Computed values

At the r2SCAN+rVV10 level, a (0001)-oriented surface of Ca2SnSe3 [P-3m1, no. 164] (terminated by a half-occupied layer of Sn, with Se beneath) shows an offset of the empty surface band minimum below the bulk CBM of 0.40 eV and an average surface stress (fxx + fyy)/2 (positive in tension) of 0.5 N/m.
According to r2SCAN+U, a (0 0 1)-oriented surface of KNa2FeO3 [Pnma, no. 62] (terminated by 2 Na, with O beneath) has an offset of the empty surface band minimum below the bulk CBM of 1.91 eV and an average surface stress (fxx + fyy)/2 (positive in tension) of -0.7 N/m.
At the r2SCAN level, a (0 1 0)-oriented surface of Pb4Zr3TiO12 [Cm, no. 8] (terminated by a half-occupied layer of Pb2Zr2O2, with O beneath) shows an offset of the empty surface band minimum below the bulk CBM of 0.14 eV and an average surface stress (fxx + fyy)/2 (positive in tension) of 1.8 N/m.
According to r2SCAN+U, a (1 0 0)-oriented surface of HfVF6 [C2/m, no. 12] (terminated by a half-occupied layer of F, with 2 F and HfV beneath) has an offset of the empty surface band minimum below the bulk CBM of 0.60 eV and an average surface stress (fxx + fyy)/2 (positive in tension) of 0.2 N/m.
At the r2SCAN level, a (0 1 1)-oriented surface of alpha-CuNb2O6 (O-terminated, with O and O beneath) shows an offset of the empty surface band minimum below the bulk CBM of 0.33 eV and an average surface stress (fxx + fyy)/2 (positive in tension) of -0.7 N/m.
According to r2SCAN, the (100) surface of Cu2InAlS4 [I-42m] (ending in 2 S over Cu2InAl) has an offset of the empty surface band minimum below the bulk CBM of 0.36 eV and an average surface stress (fxx + fyy)/2 (positive in tension) of 1.0 N/m.
According to r2SCAN, a (1 1 2)-oriented surface of Ba2AgF8 [Immm, no. 71] (F-terminated, with Ba beneath) has an offset of the empty surface band minimum below the bulk CBM of 0.34 eV and an average surface stress (fxx + fyy)/2 (positive in tension) of 0.9 N/m.